With HSE06, we obtain for monoclinic Cu$_{2}$ZnIn$_{2}$Se$_{5}$ in Cm, No. 8 a maximum phonon frequency ω$_{max}$ at Γ (HSE06, no NAC) of 235 cm-1, a HSE06 integrated intensity of the strongest infrared band of 214 km/mol per formula unit, a ΣI_IR/V (all modes, HSE06) of 6.09 km/mol per Å³, a fraction of the total IR intensity in the strongest line (HSE06) of 14 % and a wavenumber of the most intense infrared band calculated with HSE06 of 218 cm-1.
With HSE06, we obtain for orthorhombic Ho$_{2}$HfO$_{2}$N$_{2}$ in Pbam, No. 55 a maximum phonon frequency ω$_{max}$ at Γ (HSE06, no NAC) of 723 cm-1, a HSE06 integrated intensity of the strongest infrared band of 2888 km/mol per formula unit, a ΣI_IR/V (all modes, HSE06) of 102.30 km/mol per Å³, a fraction of the total IR intensity in the strongest line (HSE06) of 31 % and a wavenumber of the most intense infrared band calculated with HSE06 of 280 cm-1.